Computed values

[DFT-LDA] Ti2Fe3S4 [Cm]: magnetic moment = 0.70 μB/atom
[DFT (PBEsol)] K2CuAs [Cmcm]: volume = 27.0 Å³/atom
[DFT (r2SCAN)] orthorhombic scandium iron carbide (Sc2Fe5C4) [#69]: interband ε2 (3 eV) = 15, interband ε2 (5 eV) = 9.8
[r²SCAN with HSE06 band edges] orthorhombic sodium silver oxide (Na3AgO2) [#72], Ag-on-Na antisite defect (AgNa), lattice site 4a (0 0 0.25), growth environment most favourable for its incorporation: formation energy with Fermi level at valence band top (charge 0) = 0.67 eV, formation energy with Fermi level at valence band top (charge -1) = 3.36 eV
[r²SCAN+rVV10] rhombohedral yttrium scandium telluride (YScTe2) [#160]: volume = 27.1 Å³/atom
[PET-OMAD-S (machine-learned potential)] tetragonal Ti2N2S [#139]: lowest optical phonon at the zone centre (negative if imaginary) = 77.11 cm⁻¹
[r²SCAN+rVV10] Fm-3m VH2(111) on Fm-3m Cu(111), lattice match 3: work of separation = 2.27 J/m², shortest distance across = 1.71 Å, contact potential = -0.324 eV
[DFT (r2SCAN)] triclinic sodium silver copper fluoride (Na2AgCuF8) [#2]: field gradient Vzz (Na) = 0.38 ×10²¹ V/m², field gradient's asymmetry (Na) = 0.21, quadrupole coupling size (Na) = 0.946 MHz, highest NQR line (Na) = 0.476 MHz, field gradient Vzz (Ag) = -21.5 ×10²¹ V/m², field gradient's asymmetry (Ag) = 0.02